Calculated properties

When In2CrF6 (space group P-1) is calculated with DFT-HSE06, the calculated VBM–CBM gap is 2.84 eV.

When TiPN$_{3}$ (space group C2/c) is calculated with DFT-HSE06, the calculated VBM–CBM gap is 1.66 eV.

We ran DFT-r2SCAN on hexagonal Ti$_{3}$Sn ((0001)-plane biaxial strain: +2%, cell clamped out of plane) and found that its calculated VBM–CBM gap is 0.00 eV.

We ran HISS on Hf$_{2}$RuAl$_{3}$ (space group R-3m) and found that its calculated VBM–CBM gap is 0.00 eV.

When GaHfBO$_{5}$ (space group P-1) is calculated with DFT-r2SCAN, the calculated VBM–CBM gap is 5.12 eV.

When Pr2O2(CO3) (space group Cmcm) is calculated with DFT-HSE06 (remark: 4f levels left out), the calculated VBM–CBM gap is 5.46 eV.

We ran DFT (LDA) on In3GaN4 (space group P-43m) (remark: doubtful: the gap is so narrow that the bands may be crossed or inverted) and found that its calculated VBM–CBM gap is 0.09 eV.

When Al$_{2}$B$_{3}$N$_{5}$ (space group R3m) is calculated with vdW-DF2, the calculated VBM–CBM gap is 3.44 eV.

When Li$_{2}$PaF$_{7}$ (space group C2/c) is calculated with DFT-HSE06, the calculated VBM–CBM gap is 6.42 eV.

When ThOBr (space group R-3m) is calculated with DFT-HSE06, the calculated VBM–CBM gap is 1.41 eV.

We ran DFT-r2SCAN on Fr2Th(AsO4)2 (space group I41/amd) and found that its calculated VBM–CBM gap is 4.07 eV.

We ran r2SCAN+U on Li$_{3}$Nb$_{4}$VO$_{12}$ (space group P1) and found that its calculated VBM–CBM gap is 0.00 eV.

We ran DFT-HSE06 on BiSbTe (space group Pnma) and found that its calculated VBM–CBM gap is 0.08 eV.

We ran DFT-PBEsol on Ca$_{2}$LaNbO$_{6}$ (space group I4/m) and found that its calculated VBM–CBM gap is 2.96 eV.

When KLi$_{2}$TlF$_{6}$ (space group R3) is calculated with DFT-HSE06, the calculated VBM–CBM gap is 4.92 eV.

When RbTlPdF$_{3}$Br (space group Pm) ((001)-plane biaxial strain: +2%, cell clamped out of plane) is calculated with DFT-HSE06, the calculated VBM–CBM gap is 3.01 eV.

When YInGe$_{2}$O$_{7}$ (space group C2) is calculated with r2SCAN+D3(BJ), the calculated VBM–CBM gap is 3.70 eV.

We ran DFT-PBEsol on AuCoO$_{2}$ (space group P6$_{3}$/mmc) (-2.25% strain along the [0001] axis, no transverse cell relaxation) (remark: doubtful: the gap is so narrow that the bands may be crossed or inverted) and found that its calculated VBM–CBM gap is 0.12 eV.

When C16H14IN3Te2 (space group P1) is calculated with r2SCAN+D3(BJ), the calculated VBM–CBM gap is 2.18 eV.

We ran DFT-HSE06 on NaNiTc$_{2}$O$_{8}$ (space group C2/m) and found that its calculated VBM–CBM gap is 0.00 eV.

When ordered Mg$_{0.5}$Hg$_{0.25}$Zn$_{0.25}$S (space group I-42m) is calculated with DFT-HSE06, the calculated VBM–CBM gap is 2.80 eV.

When NiTcCl$_{6}$ (space group P-31m) is calculated with r2SCAN+U+rVV10, the calculated VBM–CBM gap is 1.96 eV.

We ran DFT-HSE06 on Bi$_{3}$GaSe$_{6}$ (space group Cmc2$_{1}$) and found that its calculated VBM–CBM gap is 1.42 eV.

We ran rVV10 on VMo$_{2}$S$_{5}$Se (space group P3m1) (in the unit cell of WMo$_{2}$S$_{5}$Se) and found that its calculated VBM–CBM gap is 0.00 eV.